Zr2TaB6 in P6/mmm; DFT (PBE); total magnetic moment 0.00 μB/formula unit
Ta4N5 in I4/m; r2SCAN meta-GGA; total magnetic moment 0.00 μB/formula unit
Tm2Ir3Al in #194; r2SCAN meta-GGA (remark: 4f moments left out); total magnetic moment 0.00 μB/formula unit
MgHfZr2N4 in #123; r2SCAN meta-GGA; total magnetic moment 0.00 μB/formula unit
CsRu2As2 in #139; r2SCAN meta-GGA; total magnetic moment 0.00 μB/formula unit
CeAg2In in #225; DFT-LDA (remark: other calculations of this phase find no net moment); total magnetic moment 0.52 μB/formula unit
AgCrTe2 in #160; DFT (PBEsol) (remark: other calculations of this phase find no net moment); total magnetic moment 3.01 μB/formula unit
Ba8HfSn7O24 in #221; r2SCAN meta-GGA; total magnetic moment 0.00 μB/formula unit
VSe in #194; DFT (PBEsol) (remark: not the ground state); total magnetic moment 2.03 μB/formula unit
FePt2Pd2Ni3 in #10; HSE06 hybrid DFT (remark: another spin order may be lower); total magnetic moment 7.70 μB/formula unit
Nb3VCrN5 in #160; r2SCAN meta-GGA (remark: another spin order may be lower); total magnetic moment 4.11 μB/formula unit
K2Na2ZnAs2 in R-3m; r2SCAN meta-GGA; total magnetic moment 0.00 μB/formula unit
CsMnInCl6 in #149; vdW-DF2; total magnetic moment 5.00 μB/formula unit
V2Ag3Sb4 in #194; r2SCAN meta-GGA; total magnetic moment 0.03 μB/formula unit
Hg2SnF3 in #166; r2SCAN+rVV10; total magnetic moment 0.00 μB/formula unit
pyrochlore-type Sc2Si2O7; HSE06 hybrid DFT; total magnetic moment 0.00 μB/formula unit